Calculated properties

1. triclinic Na<sub>4</sub>GeO<sub>4</sub> (P-1, No. 2), Sb at the Ge position: HSE transition level above valence band (+1/0) 3.40 eV, transition level below conduction band (+1/0) 1.26 eV, transition level above valence band (0/-1) 3.47 eV, transition level below conduction band (0/-1) 1.19 eV
2. cubic Sn<sub>7</sub>Rh<sub>3</sub> (Im-3m, No. 229): r²SCAN elastic constant (C11) 190 GPa, elastic constant (C12) 70.8 GPa, elastic constant (C44) 43.6 GPa
3. GaBNAs (P-6m2): PET-OMAD-S+D3(BJ) (machine-learned potential) (remark: doubtful: it relaxed to a cell whose proportions differ from the given one's by over 8%) energy of formation 0.18 eV/atom
4. cubic AlZnCo<sub>2</sub> (Fm-3m, No. 225): r²SCAN permittivity at 633 nm (ε1) -4.7, permittivity at 633 nm (ε2) 16
5. rhombohedral Ga<sub>2</sub>Cd<sub>3</sub>S<sub>6</sub> (R3, No. 146): HSE calculated least direct gap 2.68 eV
6. WMo2N3 (P-31m): r²SCAN net moment 0.00 μB/atom
7. rhombohedral Tl<sub>3</sub>AsSe<sub>3</sub> (R3m, No. 160): r²SCAN+rVV10 shear modulus 8 GPa, Young's modulus 21 GPa
8. monoclinic Pd<sub>2</sub>NiAs<sub>4</sub> (C2/m, No. 12): r²SCAN interband ε2 (0.5 eV) 67, interband ε2 (0.75 eV) 67, interband ε2 (1 eV) 46, interband ε2 (1.25 eV) 36, interband ε2 (1.5 eV) 32, interband ε2 (2 eV) 25
9. orthorhombic GaPtFeMn (Imm2, No. 44): r²SCAN states at Fermi level with spin-orbit coupling 0.36 per eV per atom
10. Ti2RuZn (P4/mmm), +1% uniaxial strain along [001]: HSE calculated band gap 0.00 eV
11. Li2NaTaS4 (P-42m), +4.5% biaxial strain in the (001) plane: HSE calculated band gap 4.19 eV
12. Cs6WP4 (P63mc): r²SCAN+rVV10 nearest neighbours (W–P) 2.31 Å, nearest neighbours (Cs–P) 3.47 Å
13. GaSiO3 (P-31m), holes: HSE06 + spin-orbit coupling highest power factor over relaxation time (300 K) 8.7 ×10¹⁰ W/(m K² s), highest power factor over relaxation time (600 K) 28 ×10¹⁰ W/(m K² s), highest power factor over relaxation time (900 K) 49 ×10¹⁰ W/(m K² s)
14. tetragonal SnCo<sub>2</sub>La<sub>5</sub> (I4/mcm, No. 140): r²SCAN density 6.81 g/cm³
15. monoclinic Rh<sub>2</sub>CrTe<sub>4</sub> (C2/m, No. 12): vdW-DF2 net moment 0.50 μB/atom
16. orthorhombic Mo<sub>2</sub>Cu<sub>3</sub>O<sub>9</sub> (Pnma, No. 62): HSE calculated least direct gap 3.47 eV